According to DFT (r2SCAN), Th4Ni2C5 [Pmmm, orthorhombic] has a root-mean-square Fermi velocity of 2.93 10⁵ m/s, a plasma frequency along a of 3.53 eV, a plasma frequency along b of 3.82 eV and a plasma frequency along c of 2.28 eV.

According to DFT (r2SCAN), SrAg2SiSeS3 [P1, triclinic] has an elastic constant (C24) of -0.7 GPa, an elastic constant (C25) of -2.2 GPa, an elastic constant (C26) of 7.4 GPa, an elastic constant (C34) of 0.1 GPa, an elastic constant (C35) of 1.8 GPa and an elastic constant (C36) of 7.9 GPa.

According to Boltzmann equation in r²SCAN+U, with Ca's mass set to 232, CaThV2O8 [I-4, tetragonal] (temperature: 300, mass of: Ca, mass: 232.0) has a share of the heat-carrying phonons' scattering that is by four-phonon collisions at 300 K by the Boltzmann equation in r2SCAN+U, with one element's mass changed of 4.1 %, a free path beyond which half of the heat is carried at 300 K by the Boltzmann equation in r2SCAN+U, with one element's mass changed of 48.3 nm, a lattice thermal conductivity along a at 300 K by the Boltzmann equation in r2SCAN+U, with one element's mass changed of 2.61 W/(m K), a lattice thermal conductivity along b at 300 K by the Boltzmann equation in r2SCAN+U, with one element's mass changed of 2.61 W/(m K) and a lattice thermal conductivity along c at 300 K by the Boltzmann equation in r2SCAN+U, with one element's mass changed of 2.11 W/(m K).

According to r²SCAN+rVV10, Ca8As5S [I-4, tetragonal] has an interband ε2 (3 eV) of 11 and an interband ε2 (5 eV) of 8.6.